* alluaudite-type AgCo3H2P3O12: r²SCAN+U shifted to the HSE06 gap direct optical absorption onset E_onset at 1 μm⁻¹ 4.93 eV, theoretical energy difference ΔE (absorption onset minus band gap) 0.53 eV, direct optical absorption onset E_onset at 10 μm⁻¹ 6.06 eV, direct-transition absorption coefficient α(589 nm) 0.00 per μm, ideal solar conversion efficiency of a 0.5 micron thick PV cell without phonon-assisted absorption 0.0 %
* Mg4RhPt3 (space group P4/mmm): r2SCAN unscreened plasma frequency 5.05 eV, Fermi velocity v_F (rms) 6.92 ×10⁵ m/s, λ × ρ_0 15.5 ×10⁻¹⁶ Ω m², lowest plasma frequency ω_p 4.86 eV, largest intraband plasma frequency 5.14 eV, product of resistivity and electron mean free path along the most favourable axis 13.4 ×10⁻¹⁶ Ω m²